Within rev-vdW-DF2, 4H-stannic sulfide is found to have a unit-cell volume (Z = 2) of 138.8 Å³.
Within DFT (r2SCAN), B1 lutetium monosulfide is found to have a unit-cell volume (8 atoms) of 154.1 Å³.
Al2ScYO6 (space group R3, No. 146) was studied in r²SCAN+rVV10, where its unit-cell volume (hexagonal axes) equals 315.1 Å³, its number of atoms in the cell equals 30 and its volume per atom equals 10.50 Å³.
HgCu2GeS2Te2 (space group C2, No. 5) was studied in PBEsol+D3(BJ), where its unit-cell volume (Z = 2) equals 363.2 Å³.
Within DFT (PBEsol), rock-salt VC (space group Fm-3m) is found to have a unit-cell volume (8 atoms) of 70.12 Å³.
CuFe3O6 (space group Pc) was studied in DFT (r2SCAN), where its unit-cell volume (Z = 2) equals 196.2 Å³.
Within N12, HfGeP (space group P4/nmm) is found to have a unit-cell volume (Z = 2) of 98.58 Å³ and a volume per atom of 16.43 Å³.
Within DFT (PBEsol), CaCs4F5 (space group I4/m, No. 87) is found to have a unit-cell volume (Z = 2) of 561.2 Å³ and a volume per atom of 28.06 Å³.
ZrAcO2N (space group Pnma, No. 62) was studied in DFT (r2SCAN), where its unit-cell volume (Z = 4) equals 293.6 Å³.
Within hybrid DFT (HSE06), La2YIn3Te6 (space group C2/m) is found to have a unit-cell volume (Z = 2) of 871.8 Å³.
Ni16Fe7B6 (space group I4/mmm, No. 139) was studied in DFT (r2SCAN), where its unit-cell volume (Z = 2) equals 571.3 Å³ and its volume per atom equals 9.850 Å³.
Within DFT (r2SCAN), FeZnSn2O6 (space group R3) is found to have a unit-cell volume (hexagonal axes) of 347.0 Å³ and a number of formula units Z of 3.